Calculated properties

A dilute Ba solute in tetragonal Mo5Si3 [I4/mcm] was studied in r2SCAN (remark: it replaces Mo; with a chemical potential of -0.31 eV for the replaced atom), where its enthalpy of solution from the pure element equals 6.00 eV. rubidium mercury plutonium oxide (Rb2HgPu3O12) [P-1, No. 2] was studied in r²SCAN+U, where its average volume per atom equals 17.5 A^3/atom. Within r²SCAN+rVV10, lithium gold indium telluride (LiAuIn2Te4) [I-42m, No. 121] is found to have a closest Li–Te contact distance of 2.70 Å, a closest Au–Te contact distance of 2.73 Å and a closest In–Te contact distance of 2.81 Å. Zn2I5Cl [C2] was studied in HSEsol, where its theoretical electronic band gap equals 2.95 eV. As measured, ZnSnP2 (I-42d) has a band gap of 1.45 eV (chalcopyrite). Within HSE03, chalcopyrite-type ZnSnP2 is found to have a theoretical electronic band gap of 1.52 eV. Within r²SCAN+rVV10, delafossite PtCoO2(0001) deposited on orthorhombic calcium zirconate (010) (remark: this method failed a lab check: work of separation) is found to have a separation work of 2.74 J m-2. Within r²SCAN+rVV10, Tl3ScSb2Se6 [C2/m] is found to have a per-atom electron population of the occupied Tl(6s) states of 1.9, a centroid of the occupied Tl 6s PDOS (E_VBM = 0) of -4.93 eV, a per-atom electron population of the occupied Tl(6p) states of 1.0, a per-atom electron population of the occupied Sc(3d) states of 1.6, a per-atom electron population of the occupied Sb(5s) states of 1.9 and a centroid of the occupied Sb 5s PDOS (E_VBM = 0) of -8.32 eV. Within r2SCAN, a freestanding sheet of zirconium molybdenum telluride (ZrMoTe4) [Cm, No. 8] (thickness 1 layer) (remark: doubtful: the average over energy may be far from the value at the Fermi level itself, and can even change the other way) is found to have a density of states within about 0.2 eV of the Fermi energy of 0.644 states/eV per atom. Within r²SCAN + SOC, the Ba-Co-Ga compound BaCoGa2 [Cmcm, No. 63] is found to have a local orbital moment on Co for spin quantisation along the c axis of 0.098 μB and an orbital moment per Co atom (M ∥ a) of 0.088 μB. Within r²SCAN with HSE06 band edges, S_{N} in barium titanium nitride (Ba4TiN4) [P-1, No. 2] (Wyck. 2i, x/a = 0.08, y/b = 0.64, z/c = 0.14) (remark: further charges may be stable) is found to have a zero-phonon transition energy for hole capture by the q = 0 defect of 1.28 eV, a lattice relaxation energy for hole capture by the 0 charge state of 0.38 eV, an avg. phonon energy (h⁺ capture at q = 0) of 33 meV and a PL band maximum ħω_max for radiative capture of a VBM hole in charge state 0 of 0.90 eV. Within r2SCAN, lithium strontium niobium fluoride (Li2SrNbF8) [I-4, No. 82] is found to have an average volume per atom of 12.0 A^3/atom. C12H18O4 [Cc, No. 9] was studied in r²SCAN+rVV10, where its first-order pressure coefficient of the electronic gap equals -59.3 meV/GPa, its theoretical hydrostatic deformation potential of the gap (dE_g/dlnV) equals 0.74 eV, its theoretical dE_g^dir/d ln V equals 0.74 eV and its inverse volume compressibility equals 12.4 GPa. Within r²SCAN+U, MgTaMoO6 [P42nm] is found to have a shear elastic modulus of 97.9 GPa, a Young's modulus of elasticity of 252 GPa, a lateral contraction ratio ν of 0.28, a density ρ of 6.54 g/cm³, an inverse volume compressibility of 194 GPa and an elastic anisotropy index Aᵁ of 0.93. A freestanding sheet of zirconium fluoride (ZrF4) [Ccce, No. 68] (3-layer stack) was studied in r²SCAN+D3(BJ), where its E_vac − E_VBM equals 10.35 eV. the Au-Ag compound Au7Ag6 [R-3m, No. 166] was studied in EAM (force field) (remark: without LO-TO splitting), where its ω_max(Γ) equals 180 cm-1. magnesium rhodium silver antimonide (Mg2RhAgSb2) [P2_1/m, No. 11] was studied in r²SCAN+rVV10, where its average volume per atom equals 20.5 A^3/atom.